First-principles data

compound & symmetry & theory & total magnetic moment per formula unit [Bohr magnetons] \\
\hline
tetragonal TlAg$_{2}$PSe$_{4}$ & I-42m & r2SCAN+rVV10 & 0.00 \\
cubic NiAg & Pm-3m & rev-vdW-DF2 & 0.23 \\